Computed values

## SrGaSn₃ (C2/m)
r²SCAN results
elastic stiffness C11: 70.6 GPa
elastic stiffness C12: 26.7 GPa
elastic stiffness C13: 12.2 GPa
elastic stiffness C22: 70.6 GPa
elastic stiffness C23: 34.5 GPa
elastic stiffness C33: 75.1 GPa

## KCaCrO₄ (P2₁/m)
r²SCAN+U results
K 3p electron count per atom (filled states): 6.0
barycentre of the filled part of the K 3p band referenced to the valence band edge Ev: -13.57 eV
Cr 3d electron count per atom (filled states): 4.0
barycentre of the filled part of the Cr 3d band referenced to the valence band edge Ev: -5.09 eV
O 2p electron count per atom (filled states): 4.9
barycentre of the filled part of the O 2p band referenced to the valence band edge Ev: -3.99 eV

## Ca₂LaNbO₆ (C2/m)
r²SCAN results
lowest ω_opt(Γ) (< 0 if imaginary): -56.17 cm⁻¹
mean high-frequency relative permittivity: 4.324
zero-frequency electronic refractive index (directional average): 2.079

## Y₃SbO₃ (C2/m), hole-type charge carriers
r²SCAN + spin-orbit coupling results
remark: The undoped crystal's own electrons and holes change the coefficient by 10 μV/K or more up to 10¹⁸ per cm³ at 600 K and up to 10¹⁹ at 900 K, and the second set's often at heavier doping and lower temperature too. Those values hang on the gap, and on giving electrons and holes the same relaxation time. r2SCAN usually makes a gap too narrow. HSE06 gives these bands a gap of 0.95 eV
maximum S²σ/τ at 300 K: 19 ×10¹⁰ W/(m K² s)
maximum S²σ/τ at 600 K: 43 ×10¹⁰ W/(m K² s)
maximum S²σ/τ at 900 K: 66 ×10¹⁰ W/(m K² s)

## Ba₃Ga₂HfO₈ (P3̄m1)
r²SCAN results
B/G ratio: 1.91
vl: 5.28 km/s
sound velocity vT (shear mode): 2.93 km/s
Debye-averaged speed of sound: 3.27 km/s
ΘD: 389 K
minimum lattice thermal conductivity: 0.99 W/m·K

## La₂InCd (P4/mmm)
PET-MAD-S 1.6 (machine-learned potential) results
lowest ω_opt(Γ) (< 0 if imaginary): 73.75 cm⁻¹

## gamma-tantalum oxide nitride, conduction-band electrons
r²SCAN + spin-orbit coupling results
900 K Seebeck coefficient when doped to 1e+18 carriers per cubic centimeter: -745 μV/K
900 K Seebeck coefficient when doped to 1e+19 carriers per cubic centimeter: -547 μV/K
900 K Seebeck coefficient when doped to 1e+20 carriers per cubic centimeter: -349 μV/K
900 K Seebeck coefficient when doped to 1e+21 carriers per cubic centimeter: -161 μV/K

## KAlSi₂S₆ (I4/mcm)
r²SCAN+rVV10 results
total magnetic moment per atom: 0.0 μ_B/atom

## Rh2O3(II)-type indium sesquioxide
r²SCAN results
average QTAIM atomic volume of In: 11.9 Å^3
average QTAIM atomic volume of O: 12.7 Å^3

## δ-Ni₂Si(100)/fcc Al(110) interface, fit 4
r²SCAN+rVV10 results
interface separation energy: 3.78 J/m²
shortest film–substrate distance: 2.32 Å
ΔΦ (Ni₂Si relative to Al): 0.414 eV

## TaVMoRu (F-43m)
r²SCAN results
mean atomic volume: 15 Å3/atom

## ordered NaTaSe₁.₅S₀.₅ (P3m1)
GGA-PBEsol results
crystal density: 7.314 g/cm^3
nearest-neighbor distance averaged over all atoms: 2.637 Å
a-axis length: 3.462 Å
c-axis lattice parameter: 14.80 Å
average distance from the Na site to its 6 nearest neighbors: 2.887 Å

## monoclinic neodymium dititanate (P2₁)
r²SCAN results
B/G ratio: 2.04
vl: 6.62 km/s
sound velocity vT (shear mode): 3.61 km/s
Debye-averaged speed of sound: 4.02 km/s
ΘD: 517 K
minimum lattice thermal conductivity: 1.4 W/m·K

## hexagonal InGaO₃ (P6₃/mmc), Ga interstitial (Gaᵢ), defect formation energy minimized over growth conditions
r²SCAN with HSE06 band edges results
remark: further charges may be stable
defect formation energy with EF halfway between the VBM and CBM: 0.42 eV

## ordered Hg₀.₅Cd₀.₅O (R3̄m), F replacing O (F_O)
HSE results
(+/0) level relative to the valence band maximum: 1.76 eV
(+/0) level's depth below the conduction band minimum: 0.16 eV

## TlCuPdF₅ (Imma)
r²SCAN+U results
closest Cu–F contact distance: 1.91 Å
closest Pd–F contact distance: 1.97 Å
closest Tl–F contact distance: 2.77 Å

## NbSbF₁₀ (P1̄)
r²SCAN+rVV10 results
shear modulus: 9.2 GPa
Young modulus: 23.0 GPa
Poisson ratio (ν): 0.25
crystal density: 3.95 g/cm^3
B: 15.0 GPa
AU: 0.63

## LaMn₂Al₉ (P6/mmm)
r²SCAN results
largest magnetic moment from the spin density integrated over an atomic sphere: 1.71 μB

## TaPt₃Al₂ (P4/mmm)
r²SCAN results
reflection dip wavelength λ_dip: 410 nm
R_min at the reflectivity dip: 41 %

## MgCrSe₂ (P4/mmm)
r²SCAN results
reflection dip wavelength λ_dip: 710 nm
R_min at the reflectivity dip: 3 %

## Ti₅NbGa₃ (P6₃/mcm)
r²SCAN results
bulk elastic modulus: 132 GPa

## CuTaTe₃ (Pnma)
r²SCAN+rVV10 results
average QTAIM atomic volume of Cu: 15.1 Å^3
average QTAIM atomic volume of Ta: 15.5 Å^3
average QTAIM atomic volume of Te: 33.5 Å^3

## MgZn₂S₃ (Cmc2₁)
r²SCAN results
elastic stiffness C11: 112 GPa
elastic stiffness C12: 56.3 GPa
elastic stiffness C13: 45.5 GPa
elastic stiffness C22: 112 GPa
elastic stiffness C23: 45.9 GPa
elastic stiffness C33: 125 GPa

## Ca₂Pt₃InGa₄ (P4̄m2)
r²SCAN results
mean atomic volume: 20 Å3/atom